Compound & Symmetry & Functional & Volume [Å³ per atom] \\
\hline
Mg5In2Ga & I4/mcm & r2SCAN & 21.9 \\